DFT results

m-HfO2, Y_Hf–Lu_Hf complex; DFT-HSE06; pair binding energy (energy released on pairing) for Lu_Hf^{0} + Y_Hf^{0} → (Lu_Hf-Y_Hf)^{0}: 1.09 eV; pair binding energy (energy released on pairing) for Lu_Hf^{1-} + Y_Hf^{1-} → (Lu_Hf-Y_Hf)^{2-}: -0.19 eV